DFT results

B2 YAg by PET-OMAD-S (machine-learned potential) -> conventional cell volume 45.92 Å³, number of formula units Z 1, volume per atom 22.96 Å³
GdPd$_2$Ge (space group No. 62) by DFT (r2SCAN) -> conventional cell volume 296.2 Å³, number of atoms in the cell 16
Na$_3$GdCl$_6$ (space group No. 148) by r²SCAN+rVV10 -> unit cell volume (hexagonal axes, Z = 3) 787.2 Å³
WN (space group No. 62) by optB86b-vdW -> unit cell volume 81.45 Å³, number of atoms in the cell 8, volume per atom 10.18 Å³
Hf$_2$SiO (space group No. 166) by MACE-MPA-0 (machine-learned potential) (remark: doubtful: it relaxed to a cell whose proportions differ from the given one's by over 8%) -> conventional cell volume (hexagonal axes, 12 atoms) 182.1 Å³, volume per atom 15.17 Å³
TaVO$_5$ (space group No. 26) by PET-OMat-S (machine-learned potential) (remark: doubtful: it relaxed to a cell whose proportions differ from the given one's by over 8%) -> unit-cell volume 228.9 Å³, number of formula units Z 2
Li5Mn2CrO8 (space group C2/m) by r²SCAN+U -> unit cell volume 266.6 Å³, number of atoms in the cell 32
MgZr$_3$O (space group No. 221) by BEEF-vdW -> volume of the conventional unit cell (Z = 1) 92.84 Å³
TaWAu (space group No. 129) by DFT-PBEsol -> unit-cell volume (6 atoms) 99.66 Å³, volume per atom 16.61 Å³
Si$_3$BP$_5$ (space group No. 21) by r²SCAN+rVV10 -> cell volume V 613.1 Å³, number of atoms in the cell 36
Na3TaSeS3 (space group R3m) by DFT (r2SCAN) -> unit-cell volume (hexagonal axes) 570.0 Å³, number of formula units Z 3
PtGeS$_3$ (space group No. 62) by vdW-DF-cx -> unit cell volume 380.6 Å³, number of formula units Z 4
RhRu$_5$ (space group No. 187) by DFT (r2SCAN) -> unit cell volume (6 atoms) 81.20 Å³, volume per atom 13.53 Å³
ordered Sr$_{0.5}$Ca$_{0.5}$Ag$_2$GeS$_4$ (space group No. 16) by DFT (LDA) -> unit cell volume 328.4 Å³, number of atoms in the cell 16, volume per atom 20.53 Å³
AgZn2AlS2O2 (space group Fmm2) by DFT (r2SCAN) -> cell volume (32 atoms) 507.0 Å³
InAlP2 (space group Pmc21) by PET-OMat-S (machine-learned potential) -> cell volume V (8 atoms) 187.4 Å³